With r2SCAN, we obtain for La5SnSi2 [#140] an E above hull of 0.0 meV atom⁻¹, an E_coh of 4.78 eV per atom, a DOS(E_F) of 0.77 per eV per atom, a band value of the electronic specific heat coefficient of 14.56 mJ/(mol K²), a ρ of 5.93 g/cc and a ΔH_f (incl. SOC) of -0.746 eV per atom.
Calculations on Hf4Ni3P8 [#115] with r2SCAN yield an E above hull of 34 meV atom⁻¹, an E_coh of 5.40 eV per atom, a DOS(E_F) of 0.28 per eV per atom, a band value of the electronic specific heat coefficient of 9.9 mJ/(mol K²), a ρ of 8.53 g/cc and a ΔH_f (incl. SOC) of -0.959 eV per atom.
With r²SCAN, harmonic, we obtain for Mo3C2 [#12] a r2SCAN ratio of the top to the bottom of the first phonon gap (1 if gapless) of 1.05, a phonon zero-point energy computed with the r2SCAN functional of 63.4 meV atom⁻¹ and a vibrational entropy S_vib at 298 K (r2SCAN) of 106.5 J/(mol K).
With r2SCAN, we obtain for calcium selenate (CaSeO4) [#64] a constant-volume heat capacity at 50 K of 20.4 J/(mol K), a constant-volume heat capacity at 100 K of 52.8 J/(mol K), a constant-volume heat capacity at 200 K of 90.6 J/(mol K), a constant-volume heat capacity at 298 K of 110.4 J/(mol K), a constant-volume heat capacity at 600 K of 135.6 J/(mol K) and a constant-volume heat capacity at 1000 K of 144.0 J/(mol K).
With r2SCAN, we obtain for Lu2SSe2 [Immm] a wavenumber of the lowest-lying optical phonon at the Brillouin zone centre (negative if imaginary) of 78.58 cm-1, a directionally averaged linear coefficient of thermal expansion (CTE) at 300 K of 9.749 ppm/K, a Grüneisen parameter at 300 K of 0.950, a C_p(300 K) of 120.00 J/(mol K) and a third-law entropy at 298.15 K of 189.30 J/(mol K).
Calculations on anti-Th3P4-type Pr4Bi3 with r²SCAN+rVV10 yield a S_vib at 50 K of 70.0 J/(mol K), a S_vib at 100 K of 162.4 J/(mol K), a S_vib at 200 K of 274.4 J/(mol K), a S_vib at 298 K of 342.3 J/(mol K), a S_vib at 600 K of 463.4 J/(mol K) and a S_vib at 1000 K of 552.3 J/(mol K).
With r2SCAN, we obtain for Zr3Zn4Al2 [#12] an E above hull of 12 meV atom⁻¹, an E_coh of 3.81 eV per atom, a DOS(E_F) of 0.42 per eV per atom, a band value of the electronic specific heat coefficient of 8.82 mJ/(mol K²) and a ρ of 6.28 g/cc.
Calculations on Ca5Ni3 [#140] with PBEsol+DMFT at 600 K with a fixed double counting yield a smaller of the magnetic-ion shares of the valence and conduction band edge states in DMFT, taken as 0 when no gap exists or a wide band sets it of 0.00 % and an electronic heat capacity coefficient by DMFT of 13.44 mJ/(mol K²).